HSE06 run on tetragonal HfCd in P4/nmm finished: atomic volume = 21.7 Å³/atom
r²SCAN+D3(BJ) run on monoclinic Hf2PtSe3Te3 in Cm, ε_[010] = -2%, uniaxial finished: min. optical phonon freq. at Γ (imag. as negative) = 40.19 cm^-1